## InP with 9×10¹⁴ cm⁻³ Zn at +0.53% strain
VASP (r2SCAN) results
remark: the next with an even envelope
spacing to the next energy level: 24.6 meV